[r2SCAN] Al₂GaIn₃As₅P (Cm): volume of the conventional unit cell (Z = 2) = 601.1 Å³
[r2SCAN+D3(BJ)] PS (C2/c): volume of the unit cell = 738.0 Å³, number of formula units Z = 16
[PBEsol] Zn₃CuNi₂ (P4/mmm): unit cell volume (Z = 1) = 70.72 Å³
[r2SCAN] Mn₅Mg₂LiGe₄ (P4mm): volume of the conventional unit cell (Z = 1) = 203.4 Å³